Simulation summary

| Formula | Symmetry | Case | Method | Remark | Result |
|---|---|---|---|---|---|
| triclinic HfTi3O8 | P-1 | substitutional chromium on the hafnium site | r2SCAN with HSE06 band edges | - | zero-phonon line energy E_ZPL for capture of an electron by the defect with charge 0 2.12 eV; dFC (electron capture, initial charge state 0) 1.17 eV; average phonon energy ⟨ħω⟩ for electron trapping at a defect of charge 0 54 meV; lower bound on the electron–phonon coupling strength (Huang–Rhys S) for electron capture at defect charge 0 21.6; classical barrier for electron capture by multiphonon emission at a center of charge 0 0.19 eV; luminescence peak if a centre of charge 0 captures an electron radiatively 0.94 eV |
| hexagonal W7MoSe16 | P-6m2 | native selenium interstitial | r2SCAN+rVV10 with HSE06 band edges | further charges may be stable | zero-phonon line energy E_ZPL for capture of a hole by the defect with charge -2 1.15 eV; relaxation energy for hole capture in charge state -2 0.13 eV; mean phonon energy ħω for hole capture at q = -2 14 meV; classical barrier ΔEb for non-radiative hole capture in the -2 charge state 1.95 eV; vertical emission energy for radiative hole capture by the -2 state 1.02 eV; emission linewidth at room temperature for hole capture by the -2 charge state 0.20 eV |
| BeGeAs2 | I-42d | Be vacancy | r2SCAN with HSE06 band edges | further charges may be stable | zero-phonon line energy E_ZPL for capture of an electron by the defect with charge -1 0.70 eV; dFC (electron capture, initial charge state -1) 0.19 eV; average phonon energy ⟨ħω⟩ for electron trapping at a defect of charge -1 34 meV; lower bound on the electron–phonon coupling strength (Huang–Rhys S) for electron capture at defect charge -1 5.5; classical barrier for electron capture by multiphonon emission at a center of charge -1 0.35 eV; luminescence peak if a centre of charge -1 captures an electron radiatively 0.52 eV |
| tetragonal Sr2RhTaO6 | I4/m | oxygen vacancy defect, site 8h at 0.22 0.29 0 | r2SCAN with HSE06 band edges | further charges may be stable | zero-phonon line energy E_ZPL for capture of an electron by the defect with charge +1 1.64 eV; dFC (electron capture, initial charge state +1) 0.76 eV; average phonon energy ⟨ħω⟩ for electron trapping at a defect of charge +1 49 meV; lower bound on the electron–phonon coupling strength (Huang–Rhys S) for electron capture at defect charge +1 15.3; classical barrier for electron capture by multiphonon emission at a center of charge +1 0.26 eV; luminescence peak if a centre of charge +1 captures an electron radiatively 0.88 eV |
| luzonite-type Ga3AlAs4 | - | gallium vacancy defect | r2SCAN with HSE06 band edges | further charges may be stable | zero-phonon line energy E_ZPL for capture of an electron by the defect with charge -1 0.98 eV; dFC (electron capture, initial charge state -1) 0.21 eV; average phonon energy ⟨ħω⟩ for electron trapping at a defect of charge -1 22 meV; lower bound on the electron–phonon coupling strength (Huang–Rhys S) for electron capture at defect charge -1 9.6; classical barrier for electron capture by multiphonon emission at a center of charge -1 0.68 eV; luminescence peak if a centre of charge -1 captures an electron radiatively 0.76 eV |
| monoclinic sodium ditellurite | C2/c | tellurium-on-sodium antisite defect, site 8f at 0.17 0.01 0.71 | r2SCAN with HSE06 band edges | further charges may be stable | zero-phonon line energy E_ZPL for capture of a hole by the defect with charge -1 2.24 eV; relaxation energy for hole capture in charge state -1 0.98 eV; mean phonon energy ħω for hole capture at q = -1 37 meV; lower-bound Huang-Rhys factor for capture of a hole by the defect with charge -1 27.0; classical barrier ΔEb for non-radiative hole capture in the -1 charge state 0.40 eV; vertical emission energy for radiative hole capture by the -1 state 1.26 eV |
| α-zirconium tungstate | - | interstitial hydrogen | r2SCAN with HSE06 band edges | - | zero-phonon line energy E_ZPL for capture of a hole by the defect with charge 0 4.10 eV; relaxation energy for hole capture in charge state 0 0.79 eV; mean phonon energy ħω for hole capture at q = 0 99 meV; lower-bound Huang-Rhys factor for capture of a hole by the defect with charge 0 8.0; classical barrier ΔEb for non-radiative hole capture in the 0 charge state 3.44 eV; vertical emission energy for radiative hole capture by the 0 state 3.31 eV |
| orthorhombic lead zirconate | - | substitutional iron on the zirconium site | HSE06 | - | zero-phonon line energy E_ZPL for capture of a hole by the defect with charge -2 2.48 eV; relaxation energy for hole capture in charge state -2 1.02 eV; mean phonon energy ħω for hole capture at q = -2 65 meV; lower-bound Huang-Rhys factor for capture of a hole by the defect with charge -2 15.7; classical barrier ΔEb for non-radiative hole capture in the -2 charge state 0.52 eV; vertical emission energy for radiative hole capture by the -2 state 1.46 eV |
| tetragonal InAlSb2 | I-42d | antimony vacancy defect | r2SCAN+rVV10 with HSE06 band edges | further charges may be stable | zero-phonon line energy E_ZPL for capture of an electron by the defect with charge +1 0.68 eV; dFC (electron capture, initial charge state +1) 0.24 eV; average phonon energy ⟨ħω⟩ for electron trapping at a defect of charge +1 13 meV; lower bound on the electron–phonon coupling strength (Huang–Rhys S) for electron capture at defect charge +1 18.8; classical barrier for electron capture by multiphonon emission at a center of charge +1 0.20 eV; luminescence peak if a centre of charge +1 captures an electron radiatively 0.44 eV |
| Sc2(SeO3)3 | P63/m | Hf on Sc's site | r2SCAN with HSE06 band edges | - | zero-phonon line energy E_ZPL for capture of a hole by the defect with charge -1 3.87 eV; relaxation energy for hole capture in charge state -1 0.89 eV; mean phonon energy ħω for hole capture at q = -1 79 meV; classical barrier ΔEb for non-radiative hole capture in the -1 charge state 2.48 eV; vertical emission energy for radiative hole capture by the -1 state 2.98 eV; emission linewidth at room temperature for hole capture by the -1 charge state 0.66 eV |
| orthorhombic perovskite praseodymium indate | - | oxygen vacancy defect, site 8d at 0.2 0.56 0.69 | r2SCAN with HSE06 band edges | further charges may be stable | zero-phonon line energy E_ZPL for capture of a hole by the defect with charge +1 2.55 eV; relaxation energy for hole capture in charge state +1 0.93 eV; mean phonon energy ħω for hole capture at q = +1 42 meV; lower-bound Huang-Rhys factor for capture of a hole by the defect with charge +1 22.1; classical barrier ΔEb for non-radiative hole capture in the +1 charge state 0.71 eV; vertical emission energy for radiative hole capture by the +1 state 1.62 eV |
| cubic Y3Au3Bi4 | I-43d | substitutional iron on the yttrium site | r2SCAN+rVV10 with HSE06 band edges | - | zero-phonon line energy E_ZPL for capture of a hole by the defect with charge -2 0.55 eV |
| orthorhombic YSi3N5 | P212121 | substitutional aluminum on the silicon site, site 4a at 0.04 0.96 0.04 | r2SCAN with HSE06 band edges | further charges may be stable | zero-phonon line energy E_ZPL for capture of an electron by the defect with charge 0 4.16 eV; dFC (electron capture, initial charge state 0) 0.82 eV; average phonon energy ⟨ħω⟩ for electron trapping at a defect of charge 0 67 meV; lower bound on the electron–phonon coupling strength (Huang–Rhys S) for electron capture at defect charge 0 12.3; classical barrier for electron capture by multiphonon emission at a center of charge 0 3.43 eV; luminescence peak if a centre of charge 0 captures an electron radiatively 3.35 eV |
| hexagonal Ca3SbBO3 | P63/mmc | substitutional silicon on the boron site | r2SCAN with HSE06 band edges | - | zero-phonon line energy E_ZPL for capture of a hole by the defect with charge -1 1.52 eV; relaxation energy for hole capture in charge state -1 0.67 eV; mean phonon energy ħω for hole capture at q = -1 59 meV; lower-bound Huang-Rhys factor for capture of a hole by the defect with charge -1 11.3; classical barrier ΔEb for non-radiative hole capture in the -1 charge state 0.27 eV; vertical emission energy for radiative hole capture by the -1 state 0.85 eV |
| orthorhombic As2SO6 | P21212 | substitutional selenium on the arsenic site | r2SCAN+rVV10 with HSE06 band edges | - | zero-phonon line energy E_ZPL for capture of an electron by the defect with charge 0 3.16 eV; dFC (electron capture, initial charge state 0) 1.35 eV; average phonon energy ⟨ħω⟩ for electron trapping at a defect of charge 0 65 meV; classical barrier for electron capture by multiphonon emission at a center of charge 0 0.61 eV; luminescence peak if a centre of charge 0 captures an electron radiatively 1.81 eV; 300 K emission peak width (FWHM) for capture of a CBM electron by the 0 charge state 0.76 eV |
| chalcopyrite GaAlP2 | - | interstitial hydrogen | r2SCAN with HSE06 band edges | - | zero-phonon line energy E_ZPL for capture of an electron by the defect with charge 0 1.55 eV; dFC (electron capture, initial charge state 0) 0.79 eV; average phonon energy ⟨ħω⟩ for electron trapping at a defect of charge 0 61 meV; lower bound on the electron–phonon coupling strength (Huang–Rhys S) for electron capture at defect charge 0 13.1; classical barrier for electron capture by multiphonon emission at a center of charge 0 0.18 eV; luminescence peak if a centre of charge 0 captures an electron radiatively 0.76 eV |